DFT results

| Crystal | Space group | System | Theory | Remark | Result |
|---|---|---|---|---|---|
| Bi24V2O41 | P222 | Ru on Bi's site | r2SCAN, against HSE06's band edges | - | defect's donor level, below the conduction-band bottom 0.78 eV; defect's acceptor level, above the valence-band top 2.31 eV; defect's deepest level, from the nearer band edge 1.07 eV |
| Fe3 Mn1 | No. 139 | - | r²SCAN | - | volume 12.6 Å³ per atom |
| Ag2 S6 Sn1 V3 | No. 189 | - | r²SCAN | With all its spins parallel, the crystal lies 4.5 meV per spin above this order in r2SCAN, which is far less than in the model. So its spins don't follow the model, and none of these values can be relied on | Curie Weiss temperature -68 K |
| Cu1 Nb1 O3 | No. 14 | T/K = 300 | r²SCAN | - | lattice thermal conductivity (a) 3.8 W/(m K); lattice thermal conductivity (b) 3.4 W/(m K); lattice thermal conductivity (c) 2.7 W/(m K) |